sodium hydride [Fm-3m] by DFT-PBE => unit cell volume (8 atoms) 113.1 Å³
HgZnGaBi2 [P2/m] by DFT-PBE => unit cell volume 144.9 Å³, number of formula units Z 1, volume per atom 28.99 Å³
K3Au3Sb2 [R-3m] by DFT-r2SCAN => unit cell volume (hexagonal axes, Z = 3) 733.4 Å³
LuAgH2 [P4mm] by DFT-r2SCAN => cell volume (Z = 1) 52.04 Å³